At the r2SCAN meta-GGA level, Al2 C1 Y6 in Fm-3m, #225 shows a bare Drude plasma energy of 2.41 eV, a lowest plasmon frequency of 12.78 eV, a LSPR quality factor −ε′/ε″ (λ = 633 nm) of 0.14, a percentage of solar radiation absorbed by an opaque slab of 49 %, a daylight transmission at 10 nm thickness of 31 % and an average interband ε₂ between 800 and 2500 nm of 28.
According to r2SCAN+rVV10, Br3 Cs1 Ga1 in P2<sub>1</sub>/c, #14 has a formation energy from the elements of -1.42 eV atom⁻¹.
At the r2SCAN meta-GGA level, Au1 In3 Mg12 in P4/mmm, #123 shows a D(E<sub>F</sub>) of 0.35 per eV per atom.
At the r2SCAN+U level, O5 P1 W1 in Pna2<sub>1</sub>, #33 shows an avg. spin mag. moment per W (own + induced) of 1 μB.
At the HSE06 hybrid DFT level, Ba2 O6 Os1 Pb1 in P-1, #2 shows a calculated minimum direct band gap of 0.75 eV.
According to r2SCAN meta-GGA, a neutral nitrogen-site vacancy in Hf1 N5 Zr5 in C2/m, #12 has a net moment change per monovacancy (ΔM<sub>vac</sub>) of 0.00 μB.
At the r2SCAN meta-GGA level, Ba5Sr4 in I4/mmm shows a volume of 62.4 Å³/atom.
According to r2SCAN meta-GGA, a (101) slab of Al1 Cu1 Pt2 in P4/mmm, #123 has a surface energy σ of 1.96 J/m^2.
According to r2SCAN meta-GGA, a tantalum dopant on an yttrium site (15-fold site) in Co12 P7 Y2 in P-6, #174 (on 1 of 4 sublattice sites) (remark: doubtful: the cells may differ in a second way, such as a distortion that only some of them made, so their differences needn't come from the stated change) has a unit-cell parameter a of 8.885 angstrom, a c-axis length of 3.579 angstrom and a volume change per atom of -1.882 %.
According to rVV10, a sheet of HfPt4S4Se6 in C2/m (2 layers) has an energy of cleavage of 0.47 J/m^2.
According to r2SCAN with HSE06 band edges, a sodium dopant on a barium site in NiAs-type barium monoxide in P6<sub>3</sub>/mmc, #194 (in the growth environment that most promotes this defect) (remark: further charges may be stable) has a charge-state +1 formation energy (E<sub>F</sub> at the VB maximum) of 0.51 eV.
At the HSE06 hybrid DFT level, Cs1 F6 Ga1 Mg1 in Imma, #74 shows a calculated minimum direct band gap of 8.30 eV and a calculated band gap including spin-orbit coupling of 8.18 eV.
At the r2SCAN meta-GGA level, the 193Ir Mössbauer spectrum of CoRuRh2Ir4 in P2/m shows an average Mössbauer isomer shift (IS) referenced to iridium metal of 0.58 mm/s.
According to r2SCAN meta-GGA, Sr2InSn3 in Cm has a hyperbolic window width of 0.00 eV and an average interband ε₂ between 800 and 2500 nm of 32.
At the r2SCAN meta-GGA level, Al1 La1 Mg1 Zn2 in I-4m2, #119 shows a G of 45.7 GPa, an E of 112 GPa, a ν of 0.22, a mass density of 5.03 g/cm³, a bulk modulus (K) of 66.3 GPa and a universal elastic anisotropy (A<sub>U</sub>) of 0.22.
At the r2SCAN meta-GGA level, Hf5 P6 Sc1 in C2/m, #12 shows a bulk modulus K of 143 GPa.
At the r2SCAN+rVV10 level, Au1 Nb2 S6 in C2/m, #12 shows a total DOS at the Fermi energy calculated with SOC of 0.22 per eV per atom.
According to r2SCAN meta-GGA, melt-quenched amorphous Zr<sub>0.76</sub>Sc<sub>0.24</sub>O<sub>1.88</sub> (remark: a learned potential made the glass) has a static dielectric constant of 23.794.
According to r2SCAN meta-GGA, Ag1 Ge1 P3 Si1 in Cm, #8 (remark: may be too low, without LO-TO splitting) has a phonon cutoff frequency of 518 cm-1.
According to r2SCAN+U, MgNiMn3O8 in R-3m (at 600 K) has an a-axis lattice thermal conductivity of a single 100 nm grain of 7.6 W/(m·K), a b-axis lattice thermal conductivity of a single 100 nm grain of 7.6 W/(m·K) and a κ<sub>L</sub> along c in a single 100 nm grain of 3.1 W/(m·K).
At the r2SCAN+rVV10 level, P6/mmm LaCu2(10-11) on I41/amd Sn(100) shows an ideal work of separation of 1.95 J/m^2, a minimum distance across the interface d<sub>min</sub> of 2.59 angstrom and a contact potential difference Φ(film) − Φ(substrate) of -0.92 eV.
According to EV93, CmO<sub>2</sub> in Fm-3m, #225 ((111) plane strained biaxially by -1.5%, remaining dimensions unchanged) has a largest single-site spin moment (m<sub>max</sub>) of 6.262 μB.
According to r2SCAN meta-GGA, Ag1 Al8 Y2 in P4/mmm, #123 has a formation energy from the elements of -0.29 eV atom⁻¹.
At the rev-vdW-DF2 level, Ag1 Br6 Sr1 in P-1, #2 shows a D(E) averaged from about 0.4 eV below to about 0.4 eV above E<sub>F</sub> of 0.328 states/eV per atom.